compound  space group  method  result
Ga2NP  P3m1  DFT (PBEsol)  cell volume 62.06 Å³; number of formula units Z 1
Ir3B2  Fdd2  DFT (PBEsol)  unit cell volume 469.1 Å³; number of atoms in the cell 40